According to r²SCAN+U, CaLaAgFeO$_{6}$ in Pc has a largest spin moment within a sphere of 3.15 μB and a best other order less best altermagnet of -1.5 meV per magnetic atom.

At the r²SCAN+rVV10 level, AgPdCl$_{6}$ in C2/c shows a largest spin moment within a sphere of 0.36 μB.

According to r²SCAN+rVV10, KCuPaTe$_{3}$ in Cmcm has a largest spin moment within a sphere of 1.07 μB.

According to r²SCAN, EuNi$_{2}$Ga$_{3}$ in Cmcm has a largest spin moment within a sphere of 6.81 μB.

At the r²SCAN+U level, Ni$_{2}$PdO$_{4}$ in Cmmm shows a largest spin moment within a sphere of 1.68 μB, a mean spin splitting in the top 1 eV of filled states of 0.092 eV, a mean spin splitting in the bottom 1 eV of empty states of 0.005 eV and a best other order less best altermagnet of 0.5 meV per magnetic atom.

At the r²SCAN level, Sr$_{3}$La$_{3}$Zn$_{2}$RuO$_{12}$ in Cm shows a largest spin moment within a sphere of 1.53 μB.

At the r²SCAN level, TiFeAs in P-62m shows a largest spin moment within a sphere of 2.19 μB.

According to r²SCAN, VZn$_{2}$ in I4/mmm has a largest spin moment within a sphere of 1.62 μB.

At the r²SCAN+U level, Cu2(PO4)(OH) in P21/c shows a largest spin moment within a sphere of 0.75 μB and a best other order less best altermagnet of -0.9 meV per magnetic atom.

At the r²SCAN+U level, MnAl$_{2}$WO$_{8}$ in Cmmm shows a largest spin moment within a sphere of 2.58 μB.

At the r²SCAN level, V$_{5}$Ni in Cmmm shows a largest spin moment within a sphere of 0.61 μB.

At the r²SCAN+rVV10 level, RaFe$_{2}$Se$_{3}$ in Pm shows a largest spin moment within a sphere of 3.19 μB and a best other order less best altermagnet of -136 meV per magnetic atom.

At the r²SCAN+rVV10 level, GdAgSe2 in I41md shows a largest spin moment within a sphere of 6.97 μB and a best other order less best altermagnet of -2.8 meV per magnetic atom.

According to r²SCAN+U, manganese(II) metasilicate in Pbcn has a largest spin moment within a sphere of 4.23 μB and a best other order less best altermagnet of -1.4 meV per magnetic atom.

According to r²SCAN, Y$_{6}$Ga$_{2}$Bi in Immm has a largest spin moment within a sphere of 0.23 μB.

At the r²SCAN level, YHfIrO$_{6}$ in P-31c shows a largest spin moment within a sphere of 0.81 μB.

According to r²SCAN+U, sodium tetrafluoroferrate(III) in P2$_{1}$/c has a largest spin moment within a sphere of 4.02 μB, a mean spin splitting in the top 1 eV of filled states of 0.011 eV, a mean spin splitting in the bottom 1 eV of empty states of 0.002 eV and a best other order less best altermagnet of 0.0 meV per magnetic atom.

According to r²SCAN+U, CsCeCu$_{2}$Cl$_{8}$ in C2/m has a largest spin moment within a sphere of 0.96 μB.

According to r²SCAN+U, Na$_{2}$CuAlF$_{7}$ in Imma has a largest spin moment within a sphere of 0.82 μB, a mean spin splitting in the top 1 eV of filled states of 0.004 eV, a mean spin splitting in the bottom 1 eV of empty states of 0.012 eV and a best other order less best altermagnet of 0.0 meV per magnetic atom.

According to r²SCAN, Th2Mn12P7 in P-6 has a largest spin moment within a sphere of 3.77 μB.

At the r²SCAN level, Y$_{4}$Fe$_{4}$In in C2/m shows a largest spin moment within a sphere of 2.55 μB.

According to r²SCAN+U, Bi$_{2}$FeF$_{11}$ in Ibam has a largest spin moment within a sphere of 3.99 μB.

According to r²SCAN, Sc$_{6}$ZnAl$_{3}$ in P2$_{1}$/m has a largest spin moment within a sphere of 0.27 μB.

According to r²SCAN+U, Co8O2(TeO6)(AsO4)2 in P21/c has a largest spin moment within a sphere of 2.60 μB and a best other order less best altermagnet of -1.8 meV per magnetic atom.